DFT results

We ran r2SCAN+rVV10 on AuCd4 (space group I4/m) and found that its conventional cell volume is 196.1 Å³ and its number of formula units Z is 2.

When Be4ScB (space group #191) is calculated with r²SCAN, the volume of the conventional unit cell is 116.0 Å³, the number of atoms in the cell is 12 and the volume per atom is 9.670 Å³.